Within PBEsol, InGa2P3 (space group Cm) is found to have a conventional cell volume (24 atoms) of 522.1 Å³. magnesium gallium selenide (space group I-4) was studied in r2SCAN, where its unit cell volume (Z = 2) equals 358.5 Å³. CaHgO2 (space group R-3m) was studied in HSE06, where its cell volume V (hexagonal axes, Z = 3) equals 209.6 Å³. Within rSCAN, Li2GaAlO4 (space group Pmn2_1) is found to have a unit cell volume of 164.1 Å³, a number of formula units Z of 2 and a volume per atom of 10.26 Å³.